First-principles data

With r2SCAN+rVV10, we obtain for ScPSe2S2 (P-1, #2) an elastic constant (C11) of 88.4 GPa, an elastic constant (C12) of 8.9 GPa, an elastic constant (C13) of 12.7 GPa, an elastic constant (C22) of 68.8 GPa, an elastic constant (C23) of 9.9 GPa and an elastic constant (C33) of 29.2 GPa.

Calculations on AgBSe2 (C2/c) with r2SCAN+rVV10 yield an elastic constant (C46) of 0.6 GPa.

With r2SCAN meta-GGA, we obtain for Ge2B2O5 (P1) an elastic constant (C24) of -4.0 GPa, an elastic constant (C25) of 1.2 GPa, an elastic constant (C26) of -6.7 GPa, an elastic constant (C34) of 15.4 GPa, an elastic constant (C35) of 13.7 GPa and an elastic constant (C36) of -0.5 GPa.

Calculations on Ag2CdSiTeS3 (Cm) with r2SCAN meta-GGA yield an elastic constant (C46) of -0.7 GPa.

With r2SCAN+rVV10, we obtain for C18H14MnN8O4 (P-1, #2) an elastic constant (C11) of 30.2 GPa, an elastic constant (C12) of 13.5 GPa, an elastic constant (C13) of 16.0 GPa, an elastic constant (C22) of 34.8 GPa, an elastic constant (C23) of 15.7 GPa and an elastic constant (C33) of 26.8 GPa.

With r2SCAN meta-GGA, we obtain for CrNi12Zn3 intermetallic (P4/mmm, #123) an elastic constant (C11) of 259 GPa, an elastic constant (C12) of 161 GPa, an elastic constant (C13) of 161 GPa, an elastic constant (C33) of 257 GPa, an elastic constant (C44) of 131 GPa and an elastic constant (C66) of 133 GPa.

Calculations on Ca2YGa4 intermetallic (Immm, #71) with r2SCAN meta-GGA yield an elastic constant (C11) of 74.9 GPa, an elastic constant (C12) of 26.5 GPa, an elastic constant (C13) of 32.1 GPa, an elastic constant (C22) of 133 GPa, an elastic constant (C23) of 30.8 GPa and an elastic constant (C33) of 97.2 GPa.

Calculations on the strontium europium neptunium oxide SrEu2NpO6 (C2/m, #12) with r2SCAN meta-GGA yield an elastic constant (C44) of 55.8 GPa, an elastic constant (C55) of 34.4 GPa, an elastic constant (C66) of 22.7 GPa, an elastic constant (C15) of -13.7 GPa, an elastic constant (C25) of -2.2 GPa and an elastic constant (C35) of -27.1 GPa.

Calculations on ScRhIrAl intermetallic (F-43m, #216) with r2SCAN meta-GGA yield an elastic constant (C11) of 341 GPa, an elastic constant (C12) of 123 GPa and an elastic constant (C44) of 104 GPa.

With r2SCAN+rVV10, we obtain for SnH5C2PO3 (Cc, #9) an elastic constant (C11) of 46.8 GPa, an elastic constant (C12) of 4.2 GPa, an elastic constant (C13) of 17.3 GPa, an elastic constant (C22) of 28.5 GPa, an elastic constant (C23) of 8.3 GPa and an elastic constant (C33) of 27.6 GPa.

With r2SCAN meta-GGA, we obtain for Ni3Cu2Ga2 intermetallic (C2/m, #12) an elastic constant (C46) of 13.6 GPa.

Calculations on NbVZn4 (F-43m) with r2SCAN meta-GGA yield an elastic constant (C11) of 221 GPa, an elastic constant (C12) of 58.5 GPa and an elastic constant (C44) of 65.4 GPa.